Simulation summary

According to DFT-PBEsol, YOBr (P4/nmm) has a unit cell volume (6 atoms) of 121.9 Å³. At the PET-OMAD-S (machine-learned potential) level, In5P3As2 (I-4m2) shows a unit cell volume of 530.1 Å³ and a number of atoms in the cell of 20. According to hybrid DFT (HSE06), Hg2S3Se3Zn4 (P3m1) has a unit cell volume (Z = 1) of 281.9 Å³. According to PET-OMat-S (machine-learned potential), MnP-type platinum silicide has a unit cell volume of 122.5 Å³ and a number of atoms in the cell of 8.